First-principles data

Ba4CoCuSi6 (space group Fmm2) | HSE (remark: another spin order may be lower) | net magnetic moment: 1.98 μB/formula unit
Mg11ZnP4N4 (space group P1) | r²SCAN | total magnetic moment: 0.00 μB/formula unit
Li3Cd2NbO6 (space group Fddd) | r²SCAN | total moment μ_tot: 0.00 μB per formula unit
CaPt7(SO4)8 (space group P-1) | HSE | total moment μ_tot: 0.00 μB per formula unit
Gd2IrAl4Ge2 (space group I4/mmm) | r²SCAN | magnetic moment per formula unit: 0.00 μB
Ba4Pd9Ag4H2 (space group R-3m) | r²SCAN | total spin moment: 0.00 μB per formula unit
orthorhombic europium manganite | HSE | magnetic moment per formula unit: 2.0 μB
SrPb(CN2)2 (space group R-3m) | r²SCAN | net magnetic moment: 0.00 μB per formula unit
eulytite-type bismuth germanate | r²SCANh | total magnetic moment per formula unit: 0.00 μB
LiLuI2Br2 (space group P2/c) | r²SCAN+rVV10 | net magnetic moment: 0.00 μB per formula unit
RbPdFeF5 (space group Imma) | r²SCAN | magnetic moment: 0.00 μB/formula unit
Mg5MnPt6 (space group Immm) | v2-sregTM (remark: not the ground state) | total spin moment: 4.44 μB/formula unit